With r2SCAN+U, we obtain for tetragonal La2Mo2O7 [I41/a] a magnetic moment per atom of 0.36 μB per atom.
Calculations on the (1 0 0) facet of monoclinic Fe4Pt2Pd3 [C2/m] (thickness t = 4.0 Å) with r2SCAN meta-GGA yield a magnetic moment per atom of 1.72 μB per atom.
Calculations on tetragonal CuZrF6 (copper(II) hexafluorozirconate) [I4/mmm] with r2SCAN meta-GGA yield a magnetic moment per atom of 0.12 μB per atom.
Calculations on monoclinic ScFePt2 [C2/m] with SCAN+rVV10 yield a magnetic moment per atom of 0.71 μB per atom.
With r2SCAN+rVV10, we obtain for AgAuIn3AsTe4 [C2] a magnetic moment per atom of 0.00 μB per atom.
Calculations on monoclinic Ag2BiZnF8 [P2/m] with r2SCAN meta-GGA yield a magnetic moment per atom of 0.08 μB per atom.
Calculations on cubic PdHfF6 [Fm-3m] with r2SCAN meta-GGA yield a magnetic moment per atom of 0.00 μB per atom.
With r2SCAN meta-GGA, we obtain for hexagonal In2NbO5 [P63/mmc] a magnetic moment per atom of 0.00 μB per atom.
Calculations on orthorhombic Sc3Ag [Imma] with r2SCAN meta-GGA yield a magnetic moment per atom of 0.00 μB per atom.
In the lab, UIrGa (P-62m) shows a saturation moment per atom of 0.333 μB (Fe2P type, polycrystal, 4.2 K, spontaneous moment). Calculations on hexagonal UIrGa [P-62m] with r2SCAN meta-GGA yield a magnetic moment per atom of 0.00 μB per atom.
With HSE06 hybrid DFT, we obtain for TbRu2B2 [I4/mmm] (-1.5% uniaxial strain along [110]) a magnetic moment per atom of 1.23 μB per atom.
Calculations on monoclinic SrSc4Si5O17 [P21/m] with r2SCAN0 yield a magnetic moment per atom of 0.00 μB per atom.
Calculations on tetragonal ScRuSn2 [I4/mmm] with r2SCAN meta-GGA yield a magnetic moment per atom of 0.00 μB per atom.
Calculations on Sr2InUS6 [R3] with r2SCAN+rVV10 yield a magnetic moment per atom of 0.00 μB per atom.
With DFT-LDA, we obtain for hexagonal Hf3VB8 [P6/mmm] a magnetic moment per atom of 0.00 μB per atom.
With r2SCAN meta-GGA, we obtain for tetragonal La14MgBi [P4/mmm] a magnetic moment per atom of 0.00 μB per atom.